DFT results

Compound  Symmetry  Method  Result
CoNi$_{5}$Rh$_{4}$  No. 12  r²SCAN+SOC  anisotropy constant K 1.19 MJ/m³; magnetocrystalline anisotropy (MCA) 0.15 meV per magnetic atom; magnetocrystalline anisotropy field μ₀H_A 3.1 T; magnetic hardness parameter κ 1.27; theoretical (BH)_max 183 kJ/m³; spin magnetisation 0.96 T
Y$_{3}$CmS$_{6}$  No. 11  r²SCAN  electron effective mass m* 0.81 m_e